Computed values

Task: estimate the r²SCAN result for La2YMgC (space group P4/mmm).
Answer: energy above hull 70 meV/atom, cohesive energy 4.43 eV/atom, states at Fermi level 0.87 per eV per atom, unenhanced Sommerfeld coefficient 10.25 mJ/(mol K²) and density 4.73 g/cm³

Task: estimate the r²SCAN result for Ir₃GaAl₂ (space group P4/mmm, #123).
Answer: energy above hull 8 meV/atom, cohesive energy 6.06 eV/atom, states at Fermi level 0.22 per eV per atom, unenhanced Sommerfeld coefficient 3.18 mJ/(mol K²), density 14.31 g/cm³ and formation energy with spin-orbit coupling -0.802 eV/atom

Q: What does r2SCAN+rVV10 give for PdRhTe₄ (space group P2/m, #10)?
A: The energy above hull is 3 meV/atom, the cohesive energy is 3.79 eV/atom, the states at Fermi level is 0.33 per eV per atom, the unenhanced Sommerfeld coefficient is 4.62 mJ/(mol K²), the density is 8.19 g/cm³ and the formation energy with spin-orbit coupling is -0.409 eV/atom.

Task: estimate the r²SCAN result for Y3Ru2Ir (space group P4/mmm).
Answer: energy above hull 52 meV/atom, cohesive energy 5.84 eV/atom, states at Fermi level 0.50 per eV per atom, unenhanced Sommerfeld coefficient 7.08 mJ/(mol K²), density 9.33 g/cm³ and formation energy with spin-orbit coupling -0.485 eV/atom

Q: What does r²SCAN give for Ca₂La₂Ru (space group P4/mmm, #123)?
A: The energy above hull is 49 meV/atom, the cohesive energy is 3.81 eV/atom, the states at Fermi level is 0.74 per eV per atom, the unenhanced Sommerfeld coefficient is 8.75 mJ/(mol K²) and the density is 4.27 g/cm³.

Task: estimate the r2SCAN+rVV10 result for CrNb3Te6 (space group P6322).
Answer: energy above hull 13 meV/atom, cohesive energy 4.44 eV/atom, states at Fermi level 0.37 per eV per atom, unenhanced Sommerfeld coefficient 8.6 mJ/(mol K²), density 7.35 g/cm³ and formation energy with spin-orbit coupling -0.524 eV/atom

Task: estimate the r²SCAN result for ScMnFe₄ (space group F-43m, #216).
Answer: energy above hull 71 meV/atom, cohesive energy 4.33 eV/atom, states at Fermi level 1.28 per eV per atom, unenhanced Sommerfeld coefficient 18.18 mJ/(mol K²) and density 6.39 g/cm³

Q: What does r2SCAN+U give for Ni₄(PO₄)₃ (space group I-42d, #122)?
A: The energy above hull is 42 meV/atom, the states at Fermi level is 0.36 per eV per atom, the unenhanced Sommerfeld coefficient is 16.0 mJ/(mol K²) and the density is 4.45 g/cm³.

Q: What does r²SCAN give for GaAl (space group C2/m, #12)?
A: The energy above hull is 92 meV/atom, the cohesive energy is 3.12 eV/atom, the states at Fermi level is 0.39 per eV per atom, the unenhanced Sommerfeld coefficient is 1.82 mJ/(mol K²) and the density is 4.85 g/cm³.

Q: What does r²SCAN give for ScCu₂Ga₂ (space group P4/nmm, #129)?
A: The energy above hull is 53 meV/atom, the cohesive energy is 3.87 eV/atom, the states at Fermi level is 0.47 per eV per atom, the unenhanced Sommerfeld coefficient is 5.55 mJ/(mol K²) and the density is 6.62 g/cm³.

Task: estimate the r²SCAN result for Y₃Ru₂Ga₄ (space group C2/m, #12).
Answer: energy above hull 21 meV/atom, cohesive energy 4.69 eV/atom, states at Fermi level 0.52 per eV per atom, unenhanced Sommerfeld coefficient 11.07 mJ/(mol K²) and density 6.89 g/cm³

Task: estimate the r²SCAN result for Ca₄AuAl (space group P2₁/m, #11).
Answer: energy above hull 75 meV/atom, cohesive energy 2.92 eV/atom, states at Fermi level 0.68 per eV per atom, unenhanced Sommerfeld coefficient 9.60 mJ/(mol K²), density 3.54 g/cm³ and formation energy with spin-orbit coupling -0.368 eV/atom